Calculated properties

compound & space group & theory & result \\
\hline
hexagonal lanthanum(III) oxide & - & GGA-PBE & unit cell volume (5 atoms) 83.01 Å³ \\
Na₂BiCuF₈ & P1̄, no. 2 & r2SCAN+U & unit cell volume (Z = 1) 157.9 Å³; volume per atom 13.16 Å³ \\
Sr₂RuAuZn₆ & C2/m, no. 12 & WC & unit cell volume 427.8 Å³; number of atoms in the cell 20 \\
MgAl₂SiO₆ & P2/c, no. 13 & r²SCAN & unit cell volume 385.6 Å³; number of atoms in the cell 40 \\